Computed values

Compound & Symmetry & Theory & Remark & Result \\
\hline
Mo$_{3}$Rb$_{2}$Te$_{6}$W$_{3}$ & P$\bar{6}$, No. 174 & r2SCAN meta-GGA & - & unit-cell volume 403.1 Å³; number of formula units Z 1 \\
ordered AlAs$_{0.5}$Sb$_{0.5}$ & P3m1, No. 156 & PET-MAD-S 1.6 (machine-learned potential) & - & volume of the unit cell (4 atoms) 104.8 Å³ \\
ISSc & Pmmn, No. 59 & RPBE & - & unit cell volume (6 atoms) 227.6 Å³ \\
Nb$_{3}$O$_{9}$Sr$_{4}$ & Immm, No. 71 & r2SCAN+rVV10 & - & conventional cell volume (Z = 2) 462.1 Å³ \\
HfZr2Se6 & P-3m1 & MACE-MPA-0 (machine-learned potential) & doubtful: it relaxed to a cell whose proportions differ from the given one's by over 8% & unit cell volume 212.5 Å³; number of formula units Z 1 \\
skutterudite rhodium triantimonide & - & optB88-vdW & - & unit cell volume 856.8 Å³; number of formula units Z 8 \\
trigonal NbReSTe₃ & P3m1 & rev-vdW-DF2 & - & cell volume V 143.0 Å³; number of atoms in the cell 6 \\
Nb2AsP & Imm2 & HSE06 hybrid DFT & - & cell volume V (8 atoms) 131.5 Å³ \\